Calculated properties

r²SCAN gives Ga<sub>3</sub>FeBa [#221] a L* value of 77, a redness (a*) of 5, a colour coordinate b* of -5 and a C* (CIELAB color) of 7. r²SCAN+rVV10 predicts that C<sub>12</sub>H<sub>11</sub>N<sub>5</sub>O<sub>2</sub>S [#2] has a ΔH<sub>f</sub> of -0.05 eV atom⁻¹. r²SCAN+rVV10 predicts that Sb<sub>16</sub>Te<sub>3</sub> [#166] has a ΔH<sub>f</sub> of -0.03 eV atom⁻¹. TASK predicts that triclinic CaGe<sub>2</sub>O<sub>5</sub> has an onset energy of strong light absorption (abs. coeff. 10/μm) of 5.933 eV, a reflectivity R(λ = 589 nm) of 7.808 %, an index of refraction n for 589 nm light of 1.776, an extinction coefficient at 589 nm of 0.000, an index of refraction n for 193 nm light of 2.043 and an extinction coefficient at 193 nm of 0.235. HSE06 predicts that WAg<sub>4</sub>O<sub>5</sub> [#12] has a volume per atom of 15.8 Å³/atom. r²SCAN predicts that the Cr<sub>2</sub>NiS<sub>4</sub>(2 0 -1) surface [#12] (S termination above Cr) has a calculated energy gap at the surface of 0.30 eV. MACE-MPA-0 (machine-learned potential) predicts that Sn<sub>3</sub>CuPd<sub>12</sub> [#123] (remark: without LO-TO splitting) has a top zone-centre optical mode of 197 cm⁻¹. r²SCAN gives Pd2PtAl3 [P4/mmm] a (ρλ)_c of 10.68 10⁻¹⁶ Ω m². PBEsol gives In<sub>3</sub>Pd<sub>2</sub>Cu [#123] a minimum optical phonon frequency ω<sub>min</sub> at the Γ point (imaginary modes negative) of 57.28 cm⁻¹. r²SCAN gives silicon oxide phosphate [#148] (at 600 kelvin) a wavenumber below which vibrational modes carry 50% of the heat current of 71 cm⁻¹ and a wavenumber below which vibrational modes carry 90% of the heat current of 327 cm⁻¹. PBEsol+DMFT gives the MoWZrN<sub>2</sub>(0 1 0) surface [#9] (d<sub>slab</sub> = 7.8 Å) a largest screened d-shell local moment in the paramagnetic phase of 0.103 μB, a max. d-shell μ<sub>inst</sub> of 1.752 μB and a QP mass enhancement of 1.056. PBEsol predicts that Zr<sub>2</sub>YN<sub>3</sub> [#139] has a minimum optical phonon frequency ω<sub>min</sub> at the Γ point (imaginary modes negative) of 177.4 cm⁻¹. r²SCAN+rVV10 predicts that glassy Si<sub>0.63</sub>Y<sub>0.37</sub>O<sub>1.06</sub>N<sub>0.5</sub> (remark: a learned potential made the glass) has a mean Born effective charge (BEC) on nitrogen atoms of -2.39 e, a mean Born effective charge (BEC) on oxygen atoms of -2.04 e, a mean Born effective charge (BEC) on silicon atoms of 3.19 e and a mean Born effective charge (BEC) on yttrium atoms of 3.68 e. PBEsol predicts that Be<sub>4</sub>MgS<sub>2</sub>Se<sub>3</sub> [#160] has a minimum optical phonon frequency ω<sub>min</sub> at the Γ point (imaginary modes negative) of 51.14 cm⁻¹, a direction-averaged optical dielectric constant of 5.593, a directionally averaged long-wavelength refractive index of 2.365 and a refractive index difference n<sub>e</sub> − n<sub>o</sub> of -0.009. r²SCAN gives Lu2Sc2SiBiTe2 [C2/m] a shear modulus μ of 42 GPa and a Young's modulus (Y) of 104 GPa. r²SCAN with HSE06 band edges predicts that interstitial H in ZrW2O8 [P213] (in the growth that favours it most) has a charge-state +1 formation energy (E<sub>F</sub> at the VB maximum) of -2.69 eV, a charge-state 0 formation energy (E<sub>F</sub> at the VB maximum) of 1.41 eV and a charge-state -1 formation energy (E<sub>F</sub> at the VB maximum) of 5.65 eV. HSE06 + SOC predicts that holes in Cd4SeS3 [R3m] has a peak τ-scaled power factor σS²/τ at 300 K of 3.2 ×10¹⁰ W/(m K² s), a peak τ-scaled power factor σS²/τ at 600 K of 9.0 ×10¹⁰ W/(m K² s) and a peak τ-scaled power factor σS²/τ at 900 K of 18 ×10¹⁰ W/(m K² s). r²SCAN gives ZnAlBS4 [I-4] a V<sub>zz</sub>(Zn) of 1.90 ×10²¹ V/m², a Zn-site field-gradient asymmetry parameter of 0.00, a size of the Zn NMR quadrupolar coupling C<sub>Q</sub> of 5.59 MHz, a highest-frequency Zn NQR line of 1.68 MHz, a V<sub>zz</sub>(Al) of 0.43 ×10²¹ V/m² and an Al-site field-gradient asymmetry parameter of 0.00. r²SCAN predicts that the SnIrY(0 0 1) surface [#62] (d<sub>slab</sub> = 11.9 Å) has a surface energy σ of 1.45 J/m2. r²SCAN predicts that SnCrMg<sub>14</sub> [#38] has a nearest-neighbour Mg–Cr distance of 3.08 Å, a nearest-neighbour Mg–Mg distance of 3.10 Å and a nearest-neighbour Mg–Sn distance of 3.11 Å. r²SCAN predicts that hexagonal neodymium(III) hydroxide (remark: without LO-TO splitting) has a top zone-centre optical mode of 3800 cm⁻¹. r²SCAN gives Ba2CaAlSi2 [Ibam] an avg. Bader charge (Ba) of 1.02 e, an avg. Bader charge (Ca) of 1.26 e, an avg. Bader charge (Al) of 1.36 e and an avg. Bader charge (Si) of -2.33 e. PET-OMat-S (machine-learned potential) gives In3Ga5Sb8 [I-4m2] a ΔH<sub>f</sub> of -0.11 eV atom⁻¹. r²SCAN predicts that Mn<sub>2</sub>BaAsP [#107] has a √⟨u_c²⟩ of P at 298 K of 0.092 Å and an rms thermal displacement of P atoms normal to the c axis at 298 K of 0.090 Å. r²SCAN predicts that Ni<sub>9</sub>WSb<sub>2</sub> [#123] has a D(E<sub>F</sub>) with spin-orbit interaction of 0.84 per eV per atom. r²SCAN predicts that Al<sub>2</sub>AuAgO<sub>4</sub> [#187] has a nearest-neighbour Al–O distance of 1.92 Å, a nearest-neighbour Ag–O distance of 2.11 Å and a nearest-neighbour Au–O distance of 2.12 Å. HSE06 predicts that La<sub>3</sub>WO<sub>9</sub>B [#173] has a calculated smallest direct gap of 4.87 eV, a calculated E<sub>g</sub> (with SOC) of 4.83 eV and a calculated minimum direct band gap with spin-orbit coupling of 4.85 eV. r²SCAN+U+rVV10 predicts that Mn<sub>5</sub>Te<sub>4</sub>O<sub>12</sub>Cl<sub>2</sub> [#14] has an E<sub>exf</sub> of 35.9 meV/Å², an energy cost per atom of exfoliating a layer of 68 meV/atom and an E<sub>exf</sub> (unrelaxed layer) of 46.0 meV/Å². PET-OMat-S (machine-learned potential) gives ordered CdS<sub>0.4</sub>Se<sub>0.6</sub> [#160] a volume per atom of 28.4 Å³/atom. r²SCAN predicts that the Sr<sub>12</sub>Tl<sub>10</sub>O<sub>17</sub>(0001) surface [#164] has a surface ionization potential (IP) of 5.19 eV. r²SCAN gives the CaSrNF(11-20) surface [#160] (d<sub>slab</sub> = 10.8 Å) a surface electron affinity of 1.56 eV. r²SCAN+rVV10 predicts that anti-ThCr2Si2-type La<sub>2</sub>BiO<sub>2</sub>(101) with a fcc Pt(111) overlayer has an interface separation energy of 2.21 J/m2, a minimum atom–atom distance between film and substrate of 2.60 Å and a Φ(film) − Φ(substrate) of 2.63 eV.